{"formula": "Ti₅Co₇", "sg": "P-3m1", "xc": "r2SCAN", "energy above hull [meV/atom]": 130, "cohesive energy [eV/atom]": 4.92, "states at Fermi level [per eV per atom]": 0.97, "unenhanced Sommerfeld coefficient [mJ/(mol K²)]": 27.4, "density [g/cm³]": 7.03}
{"formula": "Ag₄Zn₆F₁₉", "sg": "C2", "xc": "r2SCAN", "energy above hull [meV/atom]": 87, "cohesive energy [eV/atom]": 3.29, "states at Fermi level [per eV per atom]": 0.27, "unenhanced Sommerfeld coefficient [mJ/(mol K²)]": 18.3, "density [g/cm³]": 5.08}
{"formula": "DyPaNi₂B₈", "sg": "I4/mmm", "xc": "r²SCAN, harmonic, at constant volume", "harmonic heat capacity at 298 K by r2SCAN [J/(mol K)]": 197}
{"formula": "UPuFeRu", "sg": "F-43m", "xc": "r2SCAN", "cohesive energy [eV/atom]": 5.07, "states at Fermi level [per eV per atom]": 0.88, "unenhanced Sommerfeld coefficient [mJ/(mol K²)]": 8.32, "density [g/cm³]": 15.86, "formation energy with spin-orbit coupling [eV/atom]": -0.194}
{"formula": "ordered Sr₀.₇₅Ca₀.₂₅Se", "sg": "Pm-3m", "xc": "PET-OMAD-S (machine-learned potential)", "mean linear thermal expansion coefficient at 300 K [10⁻⁶/K]": 14.63, "mean Grüneisen parameter at 300 K": 1.496, "heat capacity at constant pressure at 300 K [J/(mol K)]": 49.34, "entropy at 298.15 K [J/(mol K)]": 80.08}
{"formula": "Sc₄RhPt₂Zn", "sg": "R-3m", "xc": "r2SCAN", "energy above hull [meV/atom]": 9, "cohesive energy [eV/atom]": 5.34, "states at Fermi level [per eV per atom]": 0.48, "unenhanced Sommerfeld coefficient [mJ/(mol K²)]": 9.04, "density [g/cm³]": 8.73, "formation energy with spin-orbit coupling [eV/atom]": -1.033}
{"formula": "Hf₃ZrZnGa₁₁", "sg": "P4mm", "xc": "r2SCAN", "energy above hull [meV/atom]": 13, "cohesive energy [eV/atom]": 4.02, "states at Fermi level [per eV per atom]": 0.22, "unenhanced Sommerfeld coefficient [mJ/(mol K²)]": 8.5, "density [g/cm³]": 9.06, "formation energy with spin-orbit coupling [eV/atom]": -0.428}
{"formula": "Ni2AgCu2", "sg": "I4mm", "xc": "PBEsol+DMFT", "electronic heat capacity coefficient γ [mJ/(mol K²)]": 24.735}